crystal, symmetry, case, method, E_vac − E_CBM [eV]
Mn₃O₅B, Pbam, "(001)-oriented surface, Mn₃O₄-terminated, with Mn₃O₆B₂ beneath, from the bulk band edges", r²SCAN+U, 4.11
Tl4Si5O12, C2/c, "(11-1) surface, ending in O over O and 2 O, from the bulk band edges", r2SCAN meta-GGA, 2.18
C₈H₈CoN₄O₂S₂, P2₁/c, "(001)-oriented surface, HO-terminated, with H beneath, from the bulk band edges", HSE06 hybrid DFT, 3.81
In2Al3N5, C2, "(100) surface, 7.3 Å film", HSE06 hybrid DFT, 3.03